First-principles data

Task: estimate the r²SCAN result for the Mössbauer signal from 121Sb nuclei in Na$_{2}$TlSbF$_{6}$ (R3, #146).
Answer: antimony isomer shift referenced to InSb -7.20 mm/s, eQV_zz(Sb) 10.95 mm/s, zz component of the Sb electric-field-gradient tensor in its principal axis system -25.0 ×10²¹ V/m² and EFG asymmetry parameter η at the Sb site 0.00

Q: What does r²SCAN+U give for Cu$_{3}$V$_{2}$F$_{12}$·12H$_{2}$O (P$\bar{1}$, #2)?
A: The C$_{45}$ is -1.9 GPa, the C$_{46}$ is -0.8 GPa and the C$_{56}$ is 1.7 GPa.

Task: estimate the r²SCAN result for SrHgAs$_{2}$O$_{7}$ (P$\bar{1}$, #2).
Answer: highest polar LO phonon frequency 939 cm^-1

Q: What does r²SCAN+U give for a Ba$_{3}$Fe$_{2}$O$_{6}$(001) slab (I4/mmm, #139) (outermost layer O, subsurface Ba, from the bulk band edges)?
A: The surface electron affinity (EA) is 1.7 eV.

Task: estimate the r²SCAN result for orthorhombic BaInF5 (No. 71).
Answer: hole effective mass along c 0.61 m₀ and hole mass along the a-axis 2.9 m₀

Task: estimate the PET-OMat-S (machine-learned potential) result for rhombohedral LaGaO3 (R-3c) (+3.6% biaxial strain in the (0001) plane).
Answer: total energy per atom referenced to zero strain 31.59 meV atom⁻¹ and average in-plane normal stress (+ tensile, − compressive) 11.08 GPa

Task: estimate the r²SCAN result for K$_{2}$Pd$_{3}$S$_{4}$ (Fddd, #70).
Answer: effective mass of holes in the b direction 4.9 m₀, hole mass along the a-axis 6.4 m₀ and hole effective mass along c 13 m₀

Task: estimate the r²SCAN+rVV10 result for I4/mcm Mo5Si3(100) on Pnma Sr2Si(100).
Answer: minimum interfacial distance 2.52 Å and dipole-induced potential shift at the interface 2.16 eV

Q: What does r²SCAN give for NiSnSe (Pca21)?
A: The absorptance averaged over the solar spectrum in the opaque limit is 45 %, the T$_{lum}$ (film thickness 10 nm) is 16 %, the hyperbolic window width is 0.00 eV and the average interband ε₂ between 800 and 2500 nm is 21.

Q: What does HSE06 give for MgH$_{2}$Se$_{2}$O$_{8}$ (P2$_{1}$/c, #14)?
A: The theoretical VBM–CBM gap is 5.8 eV.

Task: estimate the r²SCAN result for SrIrF$_{6}$ (R$\bar{3}$, #148).
Answer: electron effective mass for density of states calculations 6.2 m₀, effective conduction band density of states (300 K) 3.9e+20 cm⁻³, energy difference from the first conduction band to the next with the same spin 2.89 eV, energy separation to the opposite-spin conduction band minimum 2.72 eV, hole effective mass m$_{p}$* 14 m₀ and hole density-of-states effective mass 18 m₀

Q: What does HSE06 give for CdZrCl6 (P-31m)?
A: The theoretical smallest valence-to-conduction band separation at the same k-point is 4.56 eV and the bandgap calculated with spin–orbit coupling (SOC) is 4.55 eV.

Task: estimate the GW (G0W0 from r²SCAN) result for lead zirconium oxide (P4mm, #99).
Answer: theoretical smallest valence-to-conduction band separation at the same k-point 3.99 eV, VBM quasiparticle weight Z 0.77, CBM quasiparticle weight Z 0.83, bandgap calculated with spin–orbit coupling (SOC) 3.20 eV and theoretical smallest direct gap including spin–orbit coupling (SOC) 3.73 eV

Task: estimate the HSE06 result for Nb2WSe4S2 (P3m1).
Answer: max. abs. magnetic moment per Nb atom (within atomic spheres) 0.55 μB

Q: What does r²SCAN+U give for MoO(PO4) (Cc) (at 600 K)?
A: The median mean free path (MFP) of heat-conducting phonons is 11 nm, the median phonon group velocity (heat-carrying modes) is 3.1 km s⁻¹ and the median relaxation time of heat-carrying phonons is 3.2 ps.

Q: What does r²SCAN give for CaLaSi4 (I-4m2)?
A: The La NQCC (absolute value) is 6.94 MHz and the La NQR frequency ν$_{NQR}$ (highest line) is 1.49 MHz.

Q: What does r²SCAN+rVV10 give for Y6CoBi2 (Imm2)?
A: The total spin magnetic moment with spin-orbit coupling is 3.77 μB per formula unit.

Q: What does r²SCAN give for Ho$_{8}$Ir$_{24}$B$_{5}$ (R$\bar{3}$m, #166)?
A: The volume per atom is 15 Å^3/atom.

Task: estimate the r²SCAN+rVV10 result for SrAg2GeSe4 (Pmn21).
Answer: formation energy per atom -0.7 eV/atom

Q: What does r²SCAN give for Mn$_{2}$Fe (Cmcm, #63)?
A: The interband part of Im ε(ω) at a photon energy of 0.5 eV is 64, the interband part of Im ε(ω) at a photon energy of 0.75 eV is 49, the interband part of Im ε(ω) at a photon energy of 1 eV is 42, the interband part of Im ε(ω) at a photon energy of 1.25 eV is 32, the interband part of Im ε(ω) at a photon energy of 1.5 eV is 27 and the interband part of Im ε(ω) at a photon energy of 2 eV is 20.

Task: estimate the r²SCAN result for Ba$_{7}$Hf(BO$_{3}$)$_{6}$ (R$\bar{3}$, #148).
Answer: D$_{calc}$ 5.14 g/cc, decomposition energy ΔE$_{d}$ (compound minus competing phases) -16 meV atom⁻¹ and cohesion energy 6.50 eV/atom

Q: What does r²SCAN+rVV10 give for W3MoTe6Se2 (P3m1)?
A: The hole effective mass in the ab plane is 0.52 m₀.

Task: estimate the r²SCAN result for HoMoB$_{4}$ (Pbam, #55).
Answer: a-axis electron effective mass 0.44 m₀, electron effective mass along the c axis 0.46 m₀ and m$_{e}$* along b 0.90 m₀

Task: estimate the r²SCAN result for LaMg$_{2}$Pt (Cmcm, #63).
Answer: G 29.2 GPa, Young's modulus 76.0 GPa, Poisson ratio 0.30, D$_{calc}$ 6.77 g/cc, K 63.6 GPa and universal anisotropy factor A$_{U}$ 0.92

Q: What does rVV10 give for antimonselite (antimony(III) selenide) (uniaxial strain ε = +1% along [001])?
A: The theoretical E$_{g}$ (direct) is 0.786 eV.
Experimentally, unstrained Sb2Se3 (orthorhombic, Pnma) has a smallest direct gap of 1.17 eV (298 K).

Q: What does r²SCAN+U+rVV10 give for CoZrBr$_{6}$ (C2/c, #15) (temperature: 300 K)?
A: The cubic-to-harmonic force ratio in percent at classical thermal displacements is 21, the percentage contribution of four-phonon processes to the scattering of heat-carrying phonons is 11 and the coherences' conductivity κ$_{C}$ as a percentage of total lattice thermal conductivity is 13.

Task: estimate the DSH result for CaLa$_{2}$SnO$_{6}$ (R$\bar{3}$, #148).
Answer: theoretical VBM–CBM gap 6.9 eV

Q: What does r²SCAN give for Zr$_{4}$Os$_{8}$Si$_{3}$B (Pm$\bar{3}$m, #221)?
A: The volume per atom is 15 Å^3/atom.

Q: What does r²SCAN give for V$_{4}$WFe$_{5}$ (P4/mmm, #123)?
A: The σ$_{abs}$/V for a small spherical nanoparticle in water at λ = 400–700 nm is 11 μm²/μm³ and the σ$_{abs}$/V for a small spherical nanoparticle in water at λ = 700–1350 nm is 5.1 μm²/μm³.

Q: What does r²SCAN+rVV10 give for Ba5SrS6 (C2/m)?
A: The theoretical smallest valence-to-conduction band separation at the same k-point is 2.66 eV.

Task: estimate the r²SCAN result for Na$_{2}$Cd$_{2}$IrO$_{6}$ (C2/m, #12).
Answer: energy above hull (E$_{hull}$) 47 meV atom⁻¹, cohesion energy 3.81 eV/atom, D$_{calc}$ 6.26 g/cc and DFT+SOC formation energy -1.233 eV/atom

Task: estimate the r²SCAN result for Sc4CuGa3 (R-3m) (remark: metallic, and in good metals electrons carry most of the heat).
Answer: B/G 2.10, longitudinal sound velocity 5.28 km s⁻¹, transverse speed of sound 2.85 km s⁻¹, mean sound velocity v$_{m}$ 3.18 km s⁻¹, Θ$_{D}$ 359 K and κ$_{L}$,min 0.88 W/m·K